Q: What does HSE06+D3 give for hexagonal WTe2 (P6_3/mmc, #194)?
A: The unit-cell volume is 137.9 Å³ and the number of atoms in the cell is 6.